Computed values

formula  space group  system  functional  remark  result  measured
Ge$_{2}$Te$_{3}$  P1, triclinic  temperature: 100  Boltzmann equation in r2SCAN+D4  -  BTE-calculated mean phonon thermal conductivity κ$_{ph}$ at 100 K using the r²SCAN functional 1.32 W/(m·K); minimum principal component of κ$_{ph}$(100 K) from the BTE at the r²SCAN level 0.74 W/(m·K); highest-to-lowest directional ratio of lattice thermal conductivity κ$_{l}$ at 100 K obtained by solving the BTE with r2SCAN force constants 2.42; mean relative phonon linewidth at 100 K (BTE, r2SCAN) 0.50 %; r2SCAN BTE coherent share of κ$_{lat}$ at 100 K 2.00 %  -
rhombohedral lanthanum aluminate  R$\bar{3}$c, rhombohedral  H$_{\mathrm{i}}$–Ca$_{\mathrm{La}}$ pair  HSE06  -  E$_{bind}$ for neutral pair from neutral constituents (energy released on pairing) 5.54 eV  -
trigonal lanthanum scandium borate  -  hole carriers  r2SCAN + SOC  -  peak relaxation-time-normalized power factor at room temperature 4.5 ×10¹⁰ W/(m K² s); peak relaxation-time-normalized power factor at 600 K 8.9 ×10¹⁰ W/(m K² s); peak relaxation-time-normalized power factor at 900 K 11 ×10¹⁰ W/(m K² s)  -
Au$_{7}$Ag$_{2}$  P$\bar{6}$2m, hexagonal  -  r²SCAN  -  DOS(E$_{F}$) (with SOC) 0.26 per eV per atom  -
SnMnCo$_{2}$  Fm$\bar{3}$m, cubic  -  rev-vdW-DF2  -  spin moment per Co atom 0.99 μ_B; spin moment per Mn atom 3.12 μ_B  ordered moment = 0.75 μB (L2_1, for Co), ordered moment = 3.6 μB (L2_1, for Mn)
rutile germanium dioxide  -  Cu$_{\mathrm{i}}$ diffusion, 2+ charge state, unpaired electrons: 1  HSE06  this method missed its lab check  E$_{mig}$ for diffusion along [0 0 1] 0.39 eV  -
4H-silicon carbide  -  Vac$_{\mathrm{Si}}$–As$_{\mathrm{Si}}$ pair  HSE06  As_Si–v_Si can rearrange into a lower defect  ε(-2/-1) − E$_{v}$ 2.31 eV; E$_{c}$ − ε(-2/-1) 0.83 eV; ε(-3/-2) − E$_{v}$ 2.74 eV; E$_{c}$ − ε(-3/-2) 0.40 eV  -
scandium antimonide (100) deposited on CuBSe$_{2}$ (101)  -  -  r2SCAN+rVV10 with HSE06 band edges  this method failed a lab check: a barrier's change between two metals on one substrate  n-SBH 1.55 eV; p-SBH 0.80 eV  -
K3TmSb2O6  P-3m1  -  r²SCAN  -  average QTAIM charge of K 0.83 e; average QTAIM charge of Tm 2.25 e; average QTAIM charge of Sb 1.73 e; average QTAIM charge of O -1.37 e  -
ordered Hf$_{0.5}$Ti$_{0.5}$O$_{2}$  P2$_{1}$2$_{1}$2, orthorhombic  absolute temperature 600 K  r²SCAN  -  lattice contribution to the thermal conductivity 2.8 W/(m·K); isotopically pure κ$_{ph}$ 2.8 W/(m·K); lattice thermal conductivity at a grain size of 100 nm 2.4 W/(m·K); lattice heat diffusivity 0.82 mm²/s; C$_{V}$ per unit volume 3.41 MJ/(m³ K); heat-capacity-weighted anharmonic linewidth (% of frequency) 7.6  -
Tl$_{4}$SiSe$_{4}$  C2/c, monoclinic  -  r2SCAN + SOC  -  valence-band spin splitting 0.00 meV; VB spin-splitting coefficient α 0.00 eV Å; CB spin splitting 0.00 meV; coefficient α of the linear-in-k spin splitting in the conduction band 0.00 eV Å  -
PbCdSeTe  P3m1, trigonal  under 4.5 GPa  r2SCAN+D3(BJ)  without LO-TO splitting  ω$_{max}$(Γ) 187 cm^-1  -
Nd$_{2}$(C$_{2}$O$_{4}$)$_{3}$·6H$_{2}$O  P$\bar{1}$, triclinic  (1$\bar{1}$0) surface plane, outermost layer H, subsurface half a layer of O$_{2}$H$_{2}$, H, H, half a layer of O, H, half a layer of O, NdOH (out of NdO$_{2}$H$_{2}$), O and CO$_{2}$  r2SCAN+rVV10  -  E$_{surf}$ 0.41 J/m²  -
2H epsilon-gallium selenide  -  electrons as charge carriers  r2SCAN + SOC  -  Seebeck coefficient at room temperature and a carrier concentration of 1e+18 cm⁻³ -455 μV/K; Seebeck coefficient at room temperature and a carrier concentration of 1e+19 cm⁻³ -290 μV/K; Seebeck coefficient at room temperature and a carrier concentration of 1e+20 cm⁻³ -151 μV/K; Seebeck coefficient at room temperature and a carrier concentration of 1e+21 cm⁻³ -47 μV/K  -
YMnSb3  Pbcm  -  r²SCAN  -  formation enthalpy -0.59 eV atom⁻¹  -
BiHgSb  C2/m, monoclinic  -  HSE06  -  computed fundamental gap including spin–orbit effects 0.00 eV  -